Simulation summary

Compound	Space group	System	Theory	Remark	Result
HP-KB3O5	C2/c	holes	HSE06 + spin-orbit coupling	The holes are so heavy that they may hop rather than move in bands, which the calculation assumes	thermoelectric power at 600 K and a carrier density of 1e+18 cm⁻³ 755 uV/K; thermoelectric power at 600 K and a carrier density of 1e+19 cm⁻³ 557 uV/K; thermoelectric power at 600 K and a carrier density of 1e+20 cm⁻³ 358 uV/K; thermoelectric power at 600 K and a carrier density of 1e+21 cm⁻³ 158 uV/K
Cu(C4H4N2)(SCN)	P21, No. 4	electron carriers	r2SCAN + spin-orbit coupling	The undoped crystal's own electrons and holes change the coefficient by 10 μV/K or more up to 10¹⁸ per cm³ at 900 K, and the second set's often at heavier doping and lower temperature too. Those values hang on the gap, and on giving electrons and holes the same relaxation time. r2SCAN usually makes a gap too narrow. HSE06 gives these bands a gap of 2.49 eV; The electrons are so heavy that they may hop rather than move in bands, which the calculation assumes	thermoelectric power at 600 K and a carrier density of 1e+18 cm⁻³ -804 uV/K; thermoelectric power at 600 K and a carrier density of 1e+19 cm⁻³ -605 uV/K; thermoelectric power at 600 K and a carrier density of 1e+20 cm⁻³ -407 uV/K; thermoelectric power at 600 K and a carrier density of 1e+21 cm⁻³ -206 uV/K
RbGeIO6	P312, No. 149	hole carriers	HSE06 + spin-orbit coupling	The holes are so heavy that they may hop rather than move in bands, which the calculation assumes	thermoelectric power at 600 K and a carrier density of 1e+18 cm⁻³ 893 uV/K; thermoelectric power at 600 K and a carrier density of 1e+19 cm⁻³ 694 uV/K; thermoelectric power at 600 K and a carrier density of 1e+20 cm⁻³ 496 uV/K; thermoelectric power at 600 K and a carrier density of 1e+21 cm⁻³ 296 uV/K
barium hexafluorogermanate (BaGeF6)	R-3m, No. 166	electron carriers	r2SCAN + spin-orbit coupling	-	thermoelectric power at 600 K and a carrier density of 1e+18 cm⁻³ -519 uV/K; thermoelectric power at 600 K and a carrier density of 1e+19 cm⁻³ -323 uV/K; thermoelectric power at 600 K and a carrier density of 1e+20 cm⁻³ -144 uV/K
InAlSe2	C2/c	electrons	HSE06 + spin-orbit coupling	-	thermoelectric power at 600 K and a carrier density of 1e+18 cm⁻³ -419 uV/K; thermoelectric power at 600 K and a carrier density of 1e+19 cm⁻³ -236 uV/K; thermoelectric power at 600 K and a carrier density of 1e+20 cm⁻³ -91 uV/K
lanthanum titanium oxynitride (LaTiO2N)	I212121, No. 24	electron carriers	HSE06 + spin-orbit coupling	-	thermoelectric power at 600 K and a carrier density of 1e+18 cm⁻³ -633 uV/K; thermoelectric power at 600 K and a carrier density of 1e+19 cm⁻³ -436 uV/K; thermoelectric power at 600 K and a carrier density of 1e+20 cm⁻³ -250 uV/K; thermoelectric power at 600 K and a carrier density of 1e+21 cm⁻³ -117 uV/K
chalcopyrite copper gallium telluride	-	hole carriers	r2SCAN + spin-orbit coupling	The undoped crystal's own electrons and holes change the coefficient by 10 μV/K or more up to 10¹⁹ per cm³ at 900 K, and the second set's often at heavier doping and lower temperature too. Those values hang on the gap, and on giving electrons and holes the same relaxation time. r2SCAN usually makes a gap too narrow. HSE06 gives these bands a gap of 1.18 eV	thermoelectric power at 600 K and a carrier density of 1e+18 cm⁻³ 526 uV/K; thermoelectric power at 600 K and a carrier density of 1e+19 cm⁻³ 336 uV/K; thermoelectric power at 600 K and a carrier density of 1e+20 cm⁻³ 161 uV/K; thermoelectric power at 600 K and a carrier density of 1e+21 cm⁻³ 65 uV/K
Y2VO4(AsO4)	I-4m2, No. 119	hole carriers	r2SCAN + spin-orbit coupling	-	thermoelectric power at 600 K and a carrier density of 1e+18 cm⁻³ 826 uV/K; thermoelectric power at 600 K and a carrier density of 1e+19 cm⁻³ 628 uV/K; thermoelectric power at 600 K and a carrier density of 1e+20 cm⁻³ 430 uV/K; thermoelectric power at 600 K and a carrier density of 1e+21 cm⁻³ 242 uV/K
La3Ta2N5Se2	I4/mmm	holes	r2SCAN + spin-orbit coupling	The undoped crystal's own electrons and holes change the coefficient by 10 μV/K or more up to 10¹⁹ per cm³ at 600 K and up to 10²⁰ at 900 K, and the second set's often at heavier doping and lower temperature too. Those values, of which some even have their sign reversed, hang on the gap, and on giving electrons and holes the same relaxation time. r2SCAN usually makes a gap too narrow. HSE06 gives these bands a gap of 0.72 eV	thermoelectric power at 600 K and a carrier density of 1e+18 cm⁻³ -13 uV/K; thermoelectric power at 600 K and a carrier density of 1e+19 cm⁻³ 304 uV/K; thermoelectric power at 600 K and a carrier density of 1e+20 cm⁻³ 172 uV/K; thermoelectric power at 600 K and a carrier density of 1e+21 cm⁻³ 86 uV/K
Sr2MgWO6	I4/m	holes	HSE06 + spin-orbit coupling	-	thermoelectric power at 600 K and a carrier density of 1e+18 cm⁻³ 806 uV/K; thermoelectric power at 600 K and a carrier density of 1e+19 cm⁻³ 608 uV/K; thermoelectric power at 600 K and a carrier density of 1e+20 cm⁻³ 410 uV/K; thermoelectric power at 600 K and a carrier density of 1e+21 cm⁻³ 214 uV/K
W3MoSe4S4	P3m1, No. 156	electron carriers	r2SCAN + spin-orbit coupling	The undoped crystal's own electrons and holes change the coefficient by 10 μV/K or more up to 10¹⁸ per cm³ at 900 K, and the second set's often at heavier doping and lower temperature too. Those values hang on the gap, and on giving electrons and holes the same relaxation time. r2SCAN usually makes a gap too narrow. HSE06 gives these bands a gap of 0.95 eV	thermoelectric power at 600 K and a carrier density of 1e+18 cm⁻³ -572 uV/K; thermoelectric power at 600 K and a carrier density of 1e+19 cm⁻³ -377 uV/K; thermoelectric power at 600 K and a carrier density of 1e+20 cm⁻³ -185 uV/K; thermoelectric power at 600 K and a carrier density of 1e+21 cm⁻³ -78 uV/K
copper magnesium tin sulfide (Cu2MgSnS4)	I-42m, No. 121	hole carriers	r2SCAN + spin-orbit coupling	The undoped crystal's own electrons and holes change the coefficient by 10 μV/K or more up to 10¹⁸ per cm³ at 600 K and up to 10¹⁹ at 900 K, and the second set's often at heavier doping and lower temperature too. Those values, of which some even have their sign reversed, hang on the gap, and on giving electrons and holes the same relaxation time. r2SCAN usually makes a gap too narrow. HSE06 gives these bands a gap of 1.47 eV	thermoelectric power at 600 K and a carrier density of 1e+18 cm⁻³ 626 uV/K; thermoelectric power at 600 K and a carrier density of 1e+19 cm⁻³ 512 uV/K; thermoelectric power at 600 K and a carrier density of 1e+20 cm⁻³ 320 uV/K; thermoelectric power at 600 K and a carrier density of 1e+21 cm⁻³ 151 uV/K
DySBr	Pmmn, No. 59	electron carriers	r2SCAN + spin-orbit coupling	-	thermoelectric power at 600 K and a carrier density of 1e+18 cm⁻³ -698 uV/K; thermoelectric power at 600 K and a carrier density of 1e+19 cm⁻³ -501 uV/K; thermoelectric power at 600 K and a carrier density of 1e+20 cm⁻³ -314 uV/K; thermoelectric power at 600 K and a carrier density of 1e+21 cm⁻³ -156 uV/K
SrSn2As2 (strontium tin arsenide)	R-3m, No. 166	electron carriers	HSE06 + spin-orbit coupling	-	thermoelectric power at 600 K and a carrier density of 1e+18 cm⁻³ -106 uV/K; thermoelectric power at 600 K and a carrier density of 1e+19 cm⁻³ -155 uV/K; thermoelectric power at 600 K and a carrier density of 1e+20 cm⁻³ -200 uV/K; thermoelectric power at 600 K and a carrier density of 1e+21 cm⁻³ -65 uV/K
SrCaTi2O6	Pmc21	holes	HSE06 + spin-orbit coupling	-	thermoelectric power at 600 K and a carrier density of 1e+18 cm⁻³ 835 uV/K; thermoelectric power at 600 K and a carrier density of 1e+19 cm⁻³ 637 uV/K; thermoelectric power at 600 K and a carrier density of 1e+20 cm⁻³ 439 uV/K; thermoelectric power at 600 K and a carrier density of 1e+21 cm⁻³ 244 uV/K
dehydroxylated pyrophyllite (Al2Si4O11)	P-1, No. 2	electron carriers	HSE06 + spin-orbit coupling	-	thermoelectric power at 600 K and a carrier density of 1e+18 cm⁻³ -495 uV/K; thermoelectric power at 600 K and a carrier density of 1e+19 cm⁻³ -299 uV/K; thermoelectric power at 600 K and a carrier density of 1e+20 cm⁻³ -126 uV/K